DFT results

ZrRhPdSn in F-43m | r²SCAN | plasma frequency: 3.74 eV | rms Fermi velocity: 3.86 ×10⁵ m/s | resistivity times mean free path: 14.1 ×10⁻¹⁶ Ω m²